Calculated properties

LiSrSb (space group P-6m2, No. 187) was studied in LDA, where its total spin moment equals 0.00 μB/formula unit.
Within SCAN0, NaTbO2 (space group R-3m) (remark: other calculations of this phase find no net moment) is found to have a total spin moment of 6.0 μB/formula unit.
Within r2SCAN, SrPd2Pt6Te (space group P6/mmm, No. 191) is found to have a total spin moment of 0.00 μB/formula unit.
Within r2SCAN+rVV10, ZnIn2SnP4 (space group I-4) is found to have a total spin moment of 0.00 μB/formula unit.
Within LDA, Co2Cu5 (space group Immm, No. 71) (remark: another spin order may be lower) is found to have a total spin moment of 2.96 μB/formula unit.
Li5CaMgBi3 (space group Cm) was studied in HSE06, where its total spin moment equals 0.00 μB/formula unit.
Within r2SCAN, LaAgSi (space group I41md, No. 109) is found to have a total spin moment of 0.00 μB/formula unit.
ZrTi3As2 (space group I4mm) was studied in r2SCAN, where its total spin moment equals 0.00 μB/formula unit.
Within r2SCAN+rVV10, HfTiCCl2 (space group P3m1, No. 156) is found to have a total spin moment of 0.00 μB/formula unit.
Within r2SCAN+rVV10, Ag8MnIn7Te12Se3I (space group P1, No. 1) is found to have a total spin moment of 0.00 μB/formula unit.
Within r2SCAN, Mg4BeGa6Al4Te20 (space group C2, No. 5) is found to have a total spin moment of 0.00 μB/formula unit.
KSmSe2 (space group R-3m) was studied in LDA (remark: other calculations of this phase find no net moment), where its total spin moment equals 5.0 μB/formula unit.
Within WC, double perovskite Ba2MnMoO6 (space group Fm-3m, No. 225) (remark: other calculations of this phase find no net moment) is found to have a total spin moment of 4.76 μB/formula unit.
Within r2SCAN+rVV10, Cd7Se6Cl2 (space group Pm, No. 6) is found to have a total spin moment of 0.00 μB/formula unit.
Within r2SCAN, Sc2Fe3Si5 (space group P4/mnc) (remark: the magnetic order is undecided) is found to have a total spin moment of 0.00 μB/formula unit.
Sc4Mg (space group C2/m, No. 12) was studied in r2SCAN+rVV10 (remark: the magnetic order is undecided), where its total spin moment equals 0.00 μB/formula unit.